At the r²SCAN level, LaCO in C2/m shows a principal EFG component V$_{zz}$ at the La site of 4.38 ×10²¹ V/m², a η of the EFG at La of 0.17, an abs(C$_Q$) for La of 21.8 MHz, a highest pure quadrupole resonance frequency of lanthanum of 4.66 MHz, a principal EFG component V$_{zz}$ at the C site of -6.56 ×10²¹ V/m² and a η of the EFG at C of 0.01.